DFT results

Q: What does vdW-DF-C09 give for Ga₂GeTe (I4̄2d)?
A: The cell volume V (Z = 4) is 434.0 Å³.

Q: What does GGA-PBEsol give for Be₄SeO₇ (R3)?
A: The cell volume V (hexagonal axes) is 298.7 Å³ and the number of formula units Z is 3.

Task: estimate the HSE result for Li₂SOH₂ (Pmn2₁).
Answer: cell volume V 133.3 Å³ and number of atoms in the cell 12

Task: estimate the r2SCAN+D3(BJ)-ATM result for Cd3STe2 (P3m1).
Answer: cell volume V 188.0 Å³ and number of atoms in the cell 6

Q: What does r²SCAN give for ZnGaPS (R3m)?
A: The cell volume V (hexagonal axes) is 239.8 Å³ and the number of atoms in the cell is 12.

Q: What does HSE give for Cd₄OSe₃ (Pmn2₁)?
A: The cell volume V (Z = 2) is 404.2 Å³.

Q: What does r²SCAN give for Nb₂NiAl₃ intermetallic (P6₃/mmc)?
A: The cell volume V (12 atoms) is 177.4 Å³ and the volume per atom is 14.78 Å³.

Task: estimate the r2SCAN+rVV10 result for MgAlSb (magnesium aluminum antimonide) (P3m1).
Answer: cell volume V 1850 Å³ and number of atoms in the cell 75

Task: estimate the GGA-PBEsol result for rhodium monotelluride (Fm3̄m).
Answer: cell volume V (8 atoms) 156.7 Å³ and volume per atom 19.59 Å³

Task: estimate the r²SCAN result for Sr₃Al₂O₃(BO₃)₂ (P3̄m1).
Answer: cell volume V (Z = 1) 176.3 Å³

Task: estimate the WC result for La2PbGeO6 (P4/mmm).
Answer: cell volume V (Z = 1) 145.0 Å³ and volume per atom 14.50 Å³

Q: What does SevenNet-l3i5 (machine-learned potential) give for ScAl₅WO₁₂ (scandium aluminum tungsten oxide) (P1)?
A: The cell volume V (19 atoms) is 186.6 Å³.